Simulation summary

r2SCAN run on iron gallium phosphide Fe₅GaP (P4/mmm) finished: occupation n_3p per P atom = 4.0, phosphorus 3p band centre (filled states only, Fermi level at zero) = -5.47 eV